Calculated properties

r²SCAN run on Pt₄NiPd₃Ge₄ [No. 121] finished: cell volume = 361.3 Å³, number of atoms in the cell = 24
DFT-LDA run on KAsTe₃ [No. 71] finished: conventional cell volume (Z = 4) = 659.2 Å³
SevenNet-0 (machine-learned potential) run on NbZr₂O₆ [No. 71] finished: cell volume = 199.9 Å³, number of formula units Z = 2
r²SCAN run on Ga₃Al₂Sb₅ [No. 160] finished: unit cell volume (hexagonal axes) = 872.8 Å³, number of formula units Z = 3, volume per atom = 29.09 Å³
WC run on SrIr₂Si₂ [No. 139] finished: unit cell volume = 175.7 Å³, number of atoms in the cell = 10
r²SCAN run on boron monosulfide [No. 87] finished: unit cell volume (32 atoms) = 436.2 Å³, volume per atom = 13.63 Å³
r²SCAN+rVV10 run on Ba₄AgHgSiSb [No. 123] finished: cell volume V (Z = 1) = 274.6 Å³, volume per atom = 34.33 Å³
PET-OMAD-S+D3(BJ) (machine-learned potential) run on NaLiAl₂Se₄ [No. 82] (remark: doubtful: it relaxed to a cell whose proportions differ from the given one's by over 8%) finished: cell volume (16 atoms) = 371.6 Å³